Simulation summary

Q: What does PBE give for rocksalt magnesium oxide?
A: The directionally averaged hole effective mass (harmonic mean) is 0.860 m₀.